Simulation summary

Sn<sub>2</sub>BaO<sub>3</sub> (C2/c, no. 15); r2SCAN; EFG V<sub>zz</sub> (Ba): -14.7 ×10²¹ V/m²; η<sub>Q</sub>(Ba): 0.72; magnitude of the Ba quadrupole coupling constant: 84.1 MHz; highest zero-field quadrupole resonance frequency of the Ba nuclei: 45.5 MHz; EFG V<sub>zz</sub> (Sn): -25.5 ×10²¹ V/m²; η<sub>Q</sub>(Sn): 0.43
Al<sub>3</sub>BP<sub>3</sub>As (Pmm2, no. 25), biaxially strained by -1% in the (001) plane; r2SCAN; lowest q = 0 optical phonon frequency ν<sub>opt</sub> (minus sign if imaginary): 97.13 cm⁻¹; average κ<sub>L</sub> at 300 K: 37.09 W/m·K; κ<sub>l</sub>,avg (300 K, no isotope scattering): 37.23 W/m·K
VNiO<sub>3</sub> (P-1, no. 2); r²SCAN+U; rigidity modulus: 92 GPa; Young's modulus of elasticity: 239 GPa
LaNi2Pt (R-3m); r2SCAN; D(E<sub>F</sub>) with spin-orbit interaction: 0.82 per eV per atom; cohesion energy calculated with SO coupling: 5.09 eV atom⁻¹
Zn<sub>3</sub>YAs<sub>3</sub> (Pnma, no. 62); r2SCAN; n-type DOS effective mass: 0.49 m0; conduction band effective density of states N<sub>c</sub> at 300 K: 8.7e+18 cm^-3; energy difference between the first and second conduction bands: 0.00 eV; effective mass of holes: 0.44 m0; hole density-of-states effective mass: 0.57 m0; hole effective density of states (Nv) at 300 K: 1.1e+19 cm^-3
BaSrIn4O8 (Pm); LDA (remark: doubtful: it includes the strain energy of another functional's geometry); ΔH<sub>f</sub>: -2.24 eV atom⁻¹
Ca2Al2SiO7 (P21), (001) surface, ending in O over CaSiO, from the bulk band edges; HSE06; conduction band minimum below the vacuum level: 2.66 eV
Al<sub>2</sub>Si<sub>2</sub>O<sub>7</sub> (C2/c, no. 15); HSE06; BTE-calculated a-axis lattice thermal conductivity κ<sub>L</sub> at T = 300 K at the HSE06 level: 21.01 W/m·K; b-axis lattice thermal conductivity at 300 K (HSE06, phonon BTE): 20.47 W/m·K; c-axis lattice thermal conductivity at 300 K from the Boltzmann transport equation with HSE06: 23.09 W/m·K; phonon mean free path at which the normalized cumulative κ<sub>L</sub> reaches 0.5 (BTE with HSE06, T = 300 K): 136.1 nm; average lattice thermal conductivity without isotope scattering at 300 K from the Boltzmann transport equation using HSE06: 21.74 W/m·K; four-phonon scattering fraction for heat-carrying phonons at 300 K (BTE, HSE06): 8.9 %
Pt<sub>2</sub>NiBa<sub>6</sub> (C2/m, no. 12); r²SCAN+rVV10; mean Bader atomic volume of barium: 44.6 Å3; mean Bader atomic volume of nickel: 37.5 Å3; mean Bader atomic volume of platinum: 43.0 Å3
ZrMnY<sub>2</sub>S<sub>6</sub> (R3, no. 146); PET-OMat-S (machine-learned potential); ΔH<sub>f</sub>: -1.60 eV atom⁻¹
YAgAu2 (Pmmn); r2SCAN; ε<sub>2</sub> at 3 eV excluding the intraband (Drude) term: 5.3; ε<sub>2</sub> at 5 eV excluding the intraband (Drude) term: 7.2
Pu<sub>3</sub>Ba<sub>5</sub>O<sub>12</sub> (P-62m, no. 189); r2SCAN; saturation magnetic polarisation J<sub>s</sub>: 0.33 T; degree of spin polarisation at the Fermi energy: 100 %
C2H9N4O4As (Cc); HSE06+D3(BJ); computed band gap E<sub>g</sub>: 6.48 eV
In<sub>2</sub>Pd<sub>4</sub>Ti<sub>3</sub> (P-3m1, no. 164); LDA; magnetization M: 0.00 Bohr magnetons per atom
NaLi2PO4 (Pmn21); r2SCAN; bulk modulus B: 68 GPa
Sc<sub>12</sub>Sr<sub>5</sub>TeSe<sub>24</sub> (P1, no. 1); HSEsol; calculated density: 4.44 g cm⁻³; decomposition energy (negative if stable): 55 meV per atom
Zn<sub>2</sub>AgF<sub>6</sub> (P4<sub>2</sub>/mnm, no. 136); r2SCAN; m* of holes parallel to the (001) plane: 44 m0; hole mass parallel to the c-axis: 16 m0
amorphous Ti–Zr–Pb–O (20.4 at.% Ti, 8.2 at.% Zr, 7.1 at.% Pb and 64.3 at.% O); r²SCAN+rVV10 (remark: a learned potential made the glass; this method failed its lab check; its conductivities tend to be low); Allen-Feldman thermal conductivity at 100 K: 0.401 W/m·K; Allen-Feldman thermal conductivity at 150 K: 0.581 W/m·K; Allen-Feldman thermal conductivity at 200 K: 0.713 W/m·K; Allen-Feldman thermal conductivity at 250 K: 0.807 W/m·K; Allen-Feldman thermal conductivity at 400 K: 0.958 W/m·K; Allen-Feldman thermal conductivity at 500 K: 1.00 W/m·K
SnGa<sub>3</sub>Zn<sub>4</sub>Sr<sub>2</sub>(0 0 1) surface (P-4m2, no. 115), outermost layer a half-occupied layer of Zn, subsurface Sr and, on the other side, outermost layer a half-occupied layer of Zn, subsurface GaSn; r2SCAN; avg. surface energy γ<sub>s</sub>: 1.04 J m-2; average tensile surface stress (τ<sub>11</sub> + τ<sub>22</sub>)/2: 0.2 N/m
amorphous Si–O–N (41 at.% Si, 13 at.% O and 46 at.% N); r²SCAN+rVV10 (remark: a learned potential made the glass; this method failed its lab check; its conductivities tend to be low); Allen-Feldman thermal conductivity at 100 K: 0.480 W/m·K; Allen-Feldman thermal conductivity at 150 K: 0.782 W/m·K; Allen-Feldman thermal conductivity at 200 K: 1.02 W/m·K; Allen-Feldman thermal conductivity at 250 K: 1.20 W/m·K; Allen-Feldman thermal conductivity at 400 K: 1.52 W/m·K; Allen-Feldman thermal conductivity at 500 K: 1.63 W/m·K
potassium orthogermanate (P-1, no. 2), calculated at 300 K; r2SCAN; intragranular κ<sub>lat</sub> along the a axis (grain size 100 nm): 1.1 W/m·K; intragranular κ<sub>lat</sub> along the b axis (grain size 100 nm): 0.96 W/m·K; c-axis lattice thermal conductivity of a single 100 nm grain: 1.1 W/m·K
Sn<sub>8</sub>Pb<sub>7</sub>LiTe<sub>16</sub> (Cm, no. 8); HSEsol; atomic volume: 31.6 Å³ per atom
Al<sub>5</sub>Co<sub>4</sub>Si<sub>3</sub> (P-43m, no. 215); LDA; DOS near E<sub>F</sub> (about ±0.4 eV): 0.616 states/eV per atom; CoSi<sub>2</sub>–CoAl<sub>2</sub> mixing energy (Fm-3m endmembers as reference): -22.61 meV per atom
RhCr<sub>3</sub>(1 0 0) surface (Pm-3n, no. 223), outermost layer a half-occupied layer of Cr, subsurface Cr<sub>2</sub>Rh; r2SCAN; half the trace of the surface stress tensor (tensile positive): -0.2 N/m
SnCoTh (P4/nmm, no. 129); r2SCAN; bulk modulus B: 79 GPa
ScZn<sub>2</sub>LiSe<sub>4</sub> (I-42m, no. 121), at 1.5 gigapascals; r2SCAN; lowest q = 0 optical phonon frequency ν<sub>opt</sub> (minus sign if imaginary): 67.23 cm⁻¹; mean high-frequency relative permittivity: 5.720; long-wavelength refractive index n<sub>∞</sub> averaged over polarisation directions: 2.392; optical anisotropy Δn (n<sub>e</sub> − n<sub>o</sub>): 0.064
sulphur (P2<sub>1</sub>, no. 4); rev-vdW-DF2; calculated density: 1.94 g cm⁻³; vs expt.: density 2.002 g/cm³ (β, from unit cell)
PtO<sub>7</sub>N<sub>2</sub> (P2<sub>1</sub>, no. 4); r²SCAN+rVV10; atomic volume: 12.0 Å³ per atom
carbon, migration of the Mn interstitial, diamond-cubic, singly positive; r2SCAN; barrier to long-range migration in 3D: 2.13 eV
Rb<sub>2</sub>Sn<sub>2</sub>AsBi (P3m1, no. 156), with the lattice vectors of Rb<sub>2</sub>Sn<sub>2</sub>SbBi; SCAN (remark: doubtful: the gap is so narrow that the bands may be crossed or inverted); computed band gap E<sub>g</sub>: 0.14 eV
SnCuSeF (P4/nmm, no. 129), electrons as charge carriers; r²SCAN with spin–orbit coupling (remark: The undoped crystal's own electrons and holes change the coefficient by 10 μV/K or more up to 10¹⁸ per cm³ at 600 K and up to 10¹⁹ at 900 K, and the second set's often at heavier doping and lower temperature too. Those values hang on the gap, and on giving electrons and holes the same relaxation time. r2SCAN usually makes a gap too narrow. HSE06 gives these bands a gap of 1.23 eV); maximum PF/τ at 300 K with a Seebeck coefficient of at least 100 μV/K in magnitude: 16 ×10¹⁰ W/(m K² s)
hexagonal La2O3 (P-3m1), F on O's site next to Zr on La's site; PBE0 (remark: a level of Zr_La(0) may be missing); binding energy E<sub>b</sub> (isolated defects minus complex) for F<sub>O</sub>[+] + Zr<sub>La</sub>[0] → (F<sub>O</sub>-Zr<sub>La</sub>)[+]: 0.21 eV